* Pd2Si [P-62m], dilute Sc solute: DFT-r2SCAN (remark: it replaces Pd; with a chemical potential of -1.02 eV for the replaced atom) solution energy relative to the elemental solute -1.78 eV
* NiPtSi$_{2}$ [P2$_{1}$/m], dilute Cr impurity: DFT-r2SCAN (remark: it replaces Ni; with a chemical potential of -0.9 eV for the replaced atom) solution energy relative to the elemental solute -0.18 eV
* C49 TiSi$_{2}$, dilute Ru impurity: DFT-r2SCAN (remark: it replaces Si; with a chemical potential of -0.05 eV for the replaced atom) solution energy relative to the elemental solute 0.06 eV
* AlTi4N3 [P63/mmc], dilute Cu solute: DFT-r2SCAN (remark: it replaces Al; with a chemical potential of -0.69 eV for the replaced atom) solution energy relative to the elemental solute 0.55 eV
* B1 ZrN, dilute Si impurity: DFT-r2SCAN (remark: it replaces Zr; with a chemical potential of -2.72 eV for the replaced atom) solution energy relative to the elemental solute 2.23 eV
* TiBi$_{2}$ [Fddd], dilute Ga impurity: DFT-r2SCAN (remark: it replaces Bi; with a chemical potential of 0.0 eV for the replaced atom) solution energy relative to the elemental solute -0.05 eV